* triclinic ordered K0.5Na0.5AlSiO4 (space group P1, #1): r2SCAN meta-GGA electronic permittivity 2.37, lowest optical vibration 53 cm⁻¹, highest vibration at Γ, with the longitudinal shift 1108 cm⁻¹, polar coupling factor 1/ε∞ − 1/ε0 0.277
* monoclinic Na2MoO3S (space group P2_1/m, #11): r2SCAN meta-GGA electronic permittivity 3.08
* trigonal HoCuSnCl6 (space group P3, #143): r2SCAN meta-GGA electronic permittivity 3.75, lowest optical vibration at Γ 44 cm⁻¹, highest vibration at Γ, with the longitudinal shift 289 cm⁻¹, mean frequency of the polar vibrations 94 cm⁻¹
* cubic Ba2AlTaO6 (space group Fm-3m, #225): r2SCAN meta-GGA electronic permittivity 4.31, lowest optical vibration at Γ 141 cm⁻¹, highest vibration at Γ, with the longitudinal shift 782 cm⁻¹
* triclinic Ni2P3S (space group P-1, #2): r2SCAN meta-GGA electronic permittivity 18.12, lowest optical vibration at Γ 72 cm⁻¹, highest vibration at Γ, with the longitudinal shift 487 cm⁻¹, polar coupling factor 1/ε∞ − 1/ε0 0.0058
* monoclinic K2MgZrO4 (space group C2/m, #12): r2SCAN meta-GGA electronic permittivity 3.38, lowest optical vibration at Γ 117 cm⁻¹, highest vibration at Γ, with the longitudinal shift 656 cm⁻¹, lowest polar vibration 117 cm⁻¹, static birefringence 1.76
* cubic Lu2Ge2O7: r2SCAN meta-GGA electronic permittivity 4.10, lowest optical vibration at Γ 52 cm⁻¹, highest vibration at Γ, with the longitudinal shift 784 cm⁻¹, mean frequency of the polar vibrations 171 cm⁻¹
* triclinic ordered Na1.5Li0.5TiO3 (space group P1, #1): HSE06 hybrid DFT electronic permittivity 2.97, lowest optical vibration at Γ 133 cm⁻¹, highest vibration at Γ, with the longitudinal shift 884 cm⁻¹